δ-yttrium(II) hydride by r²SCAN => magnetic moment 0.00 μB per formula unit
tetragonal UPSe in P4/nmm by PBEsol => total spin moment 2.10 μB per formula unit
monoclinic Ti₂TaO₂N in Pm by r²SCAN => total spin moment 0.00 μB/formula unit
hexagonal RbCrH₃ in P6₃/mmc by r²SCAN => magnetic moment 0.00 μB per formula unit
tetragonal TaW₄Mo₄ in I4/mmm by r²SCAN => total magnetic moment 0.00 μB per formula unit
tetragonal Ta₄VFe₅ in P4/mmm by BEEF-vdW (remark: doubtful; another spin order may be lower) => magnetic moment 4.58 μB/formula unit
CsBiNb2O7 in Amm2 by r²SCAN => total magnetic moment 0.00 μB per formula unit
Ti2CrN3 in Immm by PBEsol => total magnetic moment 1.88 μB/formula unit
orthorhombic FePtNi in Imm2 by PBE => magnetic moment 3.74 μB per formula unit
tetragonal manganomanganic oxide (Mn₃O₄) in I4₁/amd by optB86b-vdW (remark: in its own antiferromagnetic order) => net magnetic moment per f.u. 0.00 μ_B
monoclinic Y₆CoAu₂ in P2₁/c by r²SCAN => total magnetic moment 0.00 μB per formula unit
tetragonal CsCoO₂ in I4₁22 by r2SCAN+U => magnetic moment per formula unit 0.00 μB